amorphous Zr0.7Ti0.3O1.71N0.19 on 4H-SiC by r2SCAN with hybrid band edges (remark: a learned potential made the glass; this method failed a lab check: barrier for electrons) -> electron barrier -0.181 eV
ScAg4 on Ga2AsP(001) by r2SCAN with HSE06 band edges (remark: this method failed its lab check) -> electron barrier 0.90 eV, hole barrier 0.90 eV
PtSn₄ deposited on AlGaAs₂(001) by r2SCAN with HSE06 band edges (remark: this method failed its lab check) -> electron barrier 0.95 eV, hole barrier 0.79 eV
I4/mcm Ir₃Si(001)/P1̄ HfZrO₄(001) [baddeleyite (001)] by r2SCAN+rVV10 with HSE06 band edges (remark: this method failed a lab check: a barrier's change between two metals on one substrate) -> electron barrier 1.87 eV, hole barrier 3.50 eV